Simulation summary

According to hybrid DFT (HSE06), CsNaTiO3 (space group Cmcm) (temperature: 300) has a lattice part of the thermal conductivity parallel to c at 300 K (Boltzmann transport theory, HSE06 hybrid DFT) of 6.42 W m-1 K-1.
According to hybrid DFT (HSE06), NiBe<sub>2</sub>O<sub>3</sub> (space group P-4m2) (temperature: 300) has a lattice part of the thermal conductivity parallel to c at 300 K (Boltzmann transport theory, HSE06 hybrid DFT) of 41.66 W m-1 K-1.
At the hybrid DFT (HSE06) level, K<sub>2</sub>S<sub>3</sub> (space group Cmc2<sub>1</sub>) (temperature: 300) shows a lattice part of the thermal conductivity parallel to c at 300 K (Boltzmann transport theory, HSE06 hybrid DFT) of 0.59 W m-1 K-1.